Q: What does HSE06 hybrid DFT give for the Li-S pair (Li_Ga–S_O) in beta-Ga2O3 (remark: Li_Ga–S_O(+4) has rearranged away from the named sites)?
A: The metastable transition level above valence band (+4/+3) is 3.00 eV and the metastable transition level below conduction band (+4/+3) is 1.18 eV.

Task: estimate the DFT (PBEsol) result for Al2As8Ge3Mg3 [I-43m].
Answer: shear modulus 24 GPa and Young's modulus 64 GPa

Task: estimate the PBEsol+DMFT result for PdAu5 [Cmmm].
Answer: largest lasting moment of a d shell in the paramagnet 0.017 μB, largest instantaneous moment of a d shell 0.615 μB and mass enhancement of the quasiparticles 1.008

Task: estimate the r2SCAN meta-GGA result for ordered LiHf0.5Zr0.5PtGa [P-4m2].
Answer: nearest neighbours (Hf–Pt) 2.71 Å, nearest neighbours (Pt–Ga) 2.71 Å, nearest neighbours (Li–Ga) 2.72 Å, nearest neighbours (Li–Hf) 2.72 Å and nearest neighbours (Li–Zr) 2.73 Å

Q: What does r2SCAN meta-GGA give for Co3GaMg2 [R-3m] (-2% biaxial strain in the (0001) plane)?
A: The strain normal to the (0001) plane is 0.864 %.

Task: estimate the r2SCAN+rVV10 result for Br8H2PuTl [P-1].
Answer: distance to the next valence band of its spin 0.17 eV

Task: estimate the r2SCAN meta-GGA result for TiPt2 [P21/m].
Answer: largest atomic moment 0.39 μB, magnetisation 0.00 T, size of the spin polarisation at Fermi level 0.00 % and lead of parallel spins over the best other order -11.4 meV per magnetic atom

Task: estimate the r2SCAN meta-GGA result for Ag4Ge2Si2Y3 [Immm].
Answer: interband ε2 (3 eV) 18 and interband ε2 (5 eV) 7.4